Ge1 H7 N3 S2 Zn1 (space group R3), (11-20) facet by r2SCAN meta-GGA (remark: perhaps lowered by a distortion) => surface energy σ 0.19 J/m²
F9 K2 Nb3 (space group C2/m), (11-1) facet by r2SCAN meta-GGA => surface energy σ 0.24 J/m²
InAlSb2 (space group I-42d), (101) surface, ending in half a plane of Sb over In by r²SCAN+rVV10 => surface energy σ 0.76 J/m²
Ca1 In1 Mg1 (space group P-62m), (10-10) facet, d_slab = 6.9 Å by r2SCAN meta-GGA => surface energy σ 0.89 J/m²